Computed values

| Formula | Symmetry | System | Theory | Result |
|---|---|---|---|---|
| Ba2CaTe3 | P-3m1 | (10-11) surface, ending in half a plane of Te over Ba, Te and Ca, from the bulk band edges | r2SCAN+rVV10 | surface IP 4.82 eV |
| rhombohedral NaNbO3 | R3c | - | the Bethe-Salpeter equation (on r2SCAN's bands) | lowest singlet exciton binding energy from the Bethe–Salpeter equation 0.681 eV; energy of the first bright exciton relative to the lowest singlet exciton 571 meV; offset above S1 of the lowest singlet exciton that is not optically dark 203 meV; ΔEST 173.5 meV |
| tetragonal Cu12ZnAl3 | P4/mmm | - | r2SCAN | hyperbolic bandwidth 0.00 eV; average interband ε₂ between 800 and 2500 nm 12 |
| orthorhombic YScSb2 | Pmmn | - | r2SCAN+rVV10 | ρλ figure of merit along the worst transport axis 64.6 ×10⁻¹⁶ Ω m² |
| tetragonal CuHg2BS4 | I-4 | p-type carriers | HSE06 with spin–orbit coupling | thermopower at 600 K for a doping level of 1e+18 cm⁻³ 711 μV/K; thermopower at 600 K for a doping level of 1e+19 cm⁻³ 513 μV/K; thermopower at 600 K for a doping level of 1e+20 cm⁻³ 322 μV/K; thermopower at 600 K for a doping level of 1e+21 cm⁻³ 161 μV/K |
| Na2AgUS4 | P2/m | - | HSE06 | calculated VBM–CBM gap 1.18 eV |
| tetragonal RuPd2Pt9 | P4/mmm | - | r2SCAN | net spin moment 0.00 Bohr magnetons per atom |
| monoclinic La2CoTiO6 | P2_1/c | - | r2SCAN+U | hull distance 0.0 meV per atom; ρ_calc 6.45 g/cm3 |
| monoclinic In6IBr5 | C2/m | - | r2SCAN+rVV10 | calculated VBM–CBM gap 0.85 eV |
| rhombohedral Cs4CdP2 | R-3m | - | r2SCAN+rVV10 | ⟨q_Bader⟩(Cs) 0.70 e; ⟨q_Bader⟩(Cd) 0.04 e; ⟨q_Bader⟩(P) -1.42 e |
| tetragonal Zn2GeTe4 | I-42m | - | HSE06 | calculated minimum direct band gap 1.60 eV; calculated band gap in the presence of spin-orbit coupling 0.85 eV |
| tetragonal Rh3Pt5 | P4/mmm | - | r2SCAN | spontaneous magnetization 0.19 T; DOS spin polarization at EF 8 % |